At the r2SCAN level, CaSnF6 [Fm-3m] shows a conventional cell volume of 602.3 Å³ and a number of atoms in the cell of 32.

At the r2SCAN level, NaCrF6 [Fm-3m] shows a conventional cell volume (32 atoms) of 524.5 Å³.

According to RPBE, Ca2Mg5Si8O22(OH)2 [C2/m] has a conventional cell volume of 983.2 Å³ and a number of formula units Z of 2.

At the PET-OMAD-S (machine-learned potential) level, Na4SSe [R-3m] shows a conventional cell volume (hexagonal axes, 18 atoms) of 440.4 Å³ and a volume per atom of 24.47 Å³.

According to PBEsol, K4PdP2S8 [P-1] has a conventional cell volume of 385.2 Å³ and a number of formula units Z of 1.

At the optB88-vdW level, Ta2WNbC4 [Cmmm] shows a conventional cell volume (Z = 2) of 177.4 Å³.

According to TM, VMn2Si [P4/mmm] has a conventional cell volume (4 atoms) of 44.71 Å³.

According to rev-vdW-DF2, NbN [Fm-3m] has a conventional cell volume (8 atoms) of 85.46 Å³.

At the r2SCAN level, SrCaZnAl [F-43m] shows a conventional cell volume of 445.0 Å³ and a number of atoms in the cell of 16.

According to r2SCAN, Co4Ga3Pb [R-3m] has a conventional cell volume (hexagonal axes, Z = 3) of 322.6 Å³ and a volume per atom of 13.44 Å³.

At the HSE06 level, La2RuSe [R-3m] shows a conventional cell volume (hexagonal axes, 12 atoms) of 329.7 Å³.

According to r2SCAN, Sc4SbS3 [P63/mmc] has a conventional cell volume (16 atoms) of 309.8 Å³.

According to r2SCAN, Zr2MoC3 [P63/mmc] has a conventional cell volume of 143.4 Å³ and a number of atoms in the cell of 12.

At the r2SCAN level, SmCuSi [P63/mmc] shows a conventional cell volume (6 atoms) of 123.9 Å³.

At the r2SCAN level, Zr6IrIn2 [P-62m] shows a conventional cell volume (Z = 1) of 199.5 Å³ and a volume per atom of 22.17 Å³.

According to PBEsol, Ca2Cu3Zn [P63/mmc] has a conventional cell volume (12 atoms) of 206.3 Å³.